Simulation summary

Within r2SCAN, 119Sn Mössbauer spectroscopy of ScNb<sub>6</sub>Sn<sub>5</sub> in R-3m, rhombohedral is found to have an average isomer shift relative to CaSnO<sub>3</sub> or SnO<sub>2</sub> of 1.74 mm/s.
119Sn Mössbauer spectroscopy of La<sub>2</sub>Ni<sub>3</sub>AlSn<sub>4</sub> in P-4m2, tetragonal was studied in r2SCAN, where its average isomer shift relative to CaSnO<sub>3</sub> or SnO<sub>2</sub> equals 1.69 mm/s.
119Sn Mössbauer spectroscopy of BaAuSn<sub>4</sub> in Cmcm, orthorhombic was studied in r2SCAN, where its average isomer shift relative to CaSnO<sub>3</sub> or SnO<sub>2</sub> equals 2.48 mm/s.
Within r2SCAN, 119Sn Mössbauer spectroscopy of Pd<sub>2</sub>Pt<sub>4</sub>Sn in P1, triclinic is found to have an average isomer shift relative to CaSnO<sub>3</sub> or SnO<sub>2</sub> of 1.21 mm/s.
The 119Sn Mössbauer spectrum of Ba3Mg7Sn4 in C2/m was studied in r2SCAN, where its average isomer shift relative to CaSnO<sub>3</sub> or SnO<sub>2</sub> equals 1.90 mm/s.
119Sn Mössbauer spectroscopy of AgSn<sub>2</sub>Sb<sub>3</sub> in Cc, monoclinic was studied in r2SCAN+rVV10, where its average isomer shift relative to CaSnO<sub>3</sub> or SnO<sub>2</sub> equals 2.09 mm/s.
The 119Sn Mössbauer spectrum of Ca3Sn2S7 in P63 was studied in r2SCAN+rVV10, where its average isomer shift relative to CaSnO<sub>3</sub> or SnO<sub>2</sub> equals 1.16 mm/s.
The 119Sn Mössbauer spectrum of Ca4AuSn3 in Pmm2 was studied in r2SCAN, where its average isomer shift relative to CaSnO<sub>3</sub> or SnO<sub>2</sub> equals 1.98 mm/s.
Within r2SCAN, 119Sn Mössbauer spectroscopy of LaFeSn<sub>3</sub> in I4mm, tetragonal is found to have an average isomer shift relative to CaSnO<sub>3</sub> or SnO<sub>2</sub> of 2.14 mm/s.
Within r2SCAN+rVV10, 119Sn Mössbauer spectroscopy of Sn<sub>3</sub>Se in Pmm2, orthorhombic is found to have an average isomer shift relative to CaSnO<sub>3</sub> or SnO<sub>2</sub> of 2.65 mm/s.
119Sn Mössbauer spectroscopy of MgRh<sub>4</sub>Sn<sub>6</sub> in I-42m, tetragonal was studied in r2SCAN, where its average isomer shift relative to CaSnO<sub>3</sub> or SnO<sub>2</sub> equals 1.91 mm/s.
Within r2SCAN, 119Sn Mössbauer spectroscopy of VNi<sub>15</sub>Sn<sub>4</sub> in P4/mmm, tetragonal is found to have an average isomer shift relative to CaSnO<sub>3</sub> or SnO<sub>2</sub> of 1.38 mm/s.